{"compound": "ErSeI", "space_group": "#59", "method": "r2SCAN+rVV10", "unit-cell volume (Z = 2) [Å³]": 204.5, "volume per atom [Å³]": 34.09}
{"compound": "HgSiSe₃", "space_group": "#4", "method": "r2SCAN+rVV10", "unit cell volume (20 atoms) [Å³]": 534.6, "volume per atom [Å³]": 26.73}
{"compound": "CuAuInSn2", "space_group": "P3m1", "method": "HSE06 hybrid DFT", "unit cell volume [Å³]": 114.1, "number of formula units Z": 1}
{"compound": "Ge2SeTe", "space_group": "P4/mmm", "method": "r2SCAN meta-GGA", "volume of the conventional unit cell [Å³]": 97.88, "number of formula units Z": 1}
{"compound": "chalcopyrite lithium gallium ditelluride", "method": "vdW-DF-cx", "volume of the conventional unit cell (Z = 4) [Å³]": 476.5}
{"compound": "Fe2Ni5", "space_group": "Immm", "method": "MACE-MPA-0 (machine-learned potential)", "unit cell volume (14 atoms) [Å³]": 157.0}
{"compound": "Ca₁₆Bi₃₁ScO₆₄", "space_group": "#8", "method": "r2SCAN+rVV10", "unit cell volume [Å³]": 3770, "number of formula units Z": 2}
{"compound": "ordered Sc₀.₄In₀.₄Al₀.₂N", "space_group": "#166", "method": "PET-OMAD-S (machine-learned potential)", "cell volume V (hexagonal axes, 30 atoms) [Å³]": 334.3, "volume per atom [Å³]": 11.14}
{"compound": "MgSc2N", "space_group": "P63/mmc", "method": "SevenNet-0 (machine-learned potential)", "volume of the conventional unit cell [Å³]": 147.0, "number of atoms in the cell": 8}
{"compound": "Ba₂PtGa", "space_group": "#160", "method": "r2SCAN+rVV10", "unit cell volume (hexagonal axes, 12 atoms) [Å³]": 448.2, "volume per atom [Å³]": 37.35}
{"compound": "Ca₄MgO₅", "space_group": "#166", "method": "r2SCAN+U", "volume of the conventional unit cell (hexagonal axes, 30 atoms) [Å³]": 385.8, "volume per atom [Å³]": 12.86}
{"compound": "Nb5Au", "space_group": "Cmmm", "method": "SevenNet-l3i5 (machine-learned potential)", "unit cell volume (Z = 2) [Å³]": 219.1}
{"compound": "ordered Sn₀.₂₅Si₀.₇₅", "space_group": "#59", "method": "HSE06 hybrid DFT", "cell volume V [Å³]": 186.7, "number of atoms in the cell": 8}
{"compound": "Ca₂ReO₄", "space_group": "#139", "method": "DFT (PBEsol)", "volume of the unit cell [Å³]": 176.8, "number of formula units Z": 2}
{"compound": "D022 niobium trialuminide", "space_group": "#139", "method": "r2SCAN meta-GGA", "unit-cell volume [Å³]": 125.7, "number of formula units Z": 2}
{"compound": "Ca₃AuAl₃Si₂", "space_group": "#189", "method": "r2SCAN meta-GGA", "volume of the unit cell (9 atoms) [Å³]": 182.4}